Computed values

KNaSbH (P3m1); vdW-DF2; conduction-band effective mass: 0.19 m₀
Ta2V0.5Ni0.5O6 (P42/mnm), random alloy; r2SCAN+U; mixing enthalpy ΔH_mix: 0.6 meV/atom; Ω (regular solution model): 0.021 eV per shared site; net spin moment m_s: 0.00 μ_B/atom; calculated density: 8.25 g cm⁻³; relative volume deviation from Vegard's law: 0.0 %
ZrFeNiSi₂ (I-4m2); PBEsol; formation energy from the elements: -0.8 eV atom⁻¹
Ga4PAsSb2 (R3m), at 1.5 GPa; PBEsol; lowest zone-center optical phonon frequency (negative if imaginary): 37.31 cm^-1
ordered CdTe₀.₇₅S₀.₂₅ (Pmm2), Cd vacancy (VCd), site 1b at 0 0.5 0.06; r2SCAN+rVV10 with HSE06 band edges; E(2-/-) - E_VBM: 0.64 eV; E_CBM - E(2-/-): 0.71 eV
ordered Hf₀.₅Zr₀.₅O₂ (P2₁/c); PBE0@PBE; computed direct band gap: 6.399 eV
cubic triiron tetraoxide, +2% uniaxial strain along [110]; r2SCAN; calculated density: 5.245 g cm⁻³; avg. NN distance r_NN: 1.928 angstrom; smallest first-neighbour distance of iron: 1.879 angstrom; maximum distance from Fe to its first-shell neighbors: 2.071 angstrom; avg. transverse strain ε_T: -0.643 %; vs observed: unstrained Fe3O4 (magnetite, Fd-3m): density = 5.2 g/cm³ (synthetic)
ZrCoB₄ (Pbam); r2SCAN; reflectance at 450 nm: 42 %; reflectance at 550 nm: 44 %; reflectance at 633 nm: 49 %; reflectance at 650 nm: 50 %
ZnNi₄O₅ (Immm); r2SCAN+U; rms vibrational amplitude of O in the a direction at 298 K: 0.070 angstrom; root mean square displacement (RMSD) of O along the crystallographic b axis at 298 K: 0.070 angstrom; rms displacement of O along c at 298 K: 0.070 angstrom
BaAg₂F₆ (C2/c); r2SCAN; Bader partial charge averaged over Ag sites: 1.23 e; Bader partial charge averaged over Ba sites: 1.76 e; Bader partial charge averaged over F sites: -0.70 e
Ta3VC2As2 (P3m1); r2SCAN; Bader volume averaged over Ta sites: 12.3 Å³; Bader volume averaged over V sites: 9.0 Å³; Bader volume averaged over C sites: 11.7 Å³; Bader volume averaged over As sites: 19.8 Å³
zirconium phosphite (P-3m1); r2SCAN+rVV10; magnitude of the O quadrupole coupling constant: 5.38 MHz; frequency of the uppermost O NQR line: 1.61 MHz
Co2NiGe2 (R3m), +1.6% uniaxial strain along [11-20]; r2SCAN+SOC; density of states N(E) averaged over approximately E_F ± 0.2 eV: 0.500 states/eV per atom
Sr₅Rh₁₄B₁₀ (Fmmm), (115)-oriented surface, top layer Sr, then 3 B; r2SCAN; work function φ: 3.1 eV
CuGaSeS (I2₁2₁2₁), Ga vacancy (VGa); r2SCAN with HSE06 band edges (remark: further charges may be stable); unpaired electron number in the q = 0 state: 1; unpaired electron number in the q = -2 state: 1; unpaired electron number in the q = -3 state: 0.00
C₇H₁₃Cl₂N₃OPt (P-1); r2SCAN+rVV10; Bader partial charge averaged over N sites: -1.13 e; Bader partial charge averaged over H sites: 0.29 e; Bader partial charge averaged over Pt sites: 0.73 e; Bader partial charge averaged over C sites: 0.22 e; Bader partial charge averaged over O sites: -1.24 e; Bader partial charge averaged over Cl sites: -0.68 e